Q: What does r²SCAN give for Ta6Ba3Si4O26 (P-62m)?
A: The stiffness matrix element C11 is 260 GPa, the stiffness matrix element C12 is 89.7 GPa, the stiffness matrix element C13 is 19.2 GPa, the stiffness matrix element C33 is 238 GPa and the stiffness matrix element C44 is 64.8 GPa.